Calculated properties

Within r2SCAN, trigonal RhIrBaO6 (P312) (uniaxially strained by +1% along [0001]) is found to have a volume of 15 Å³/atom.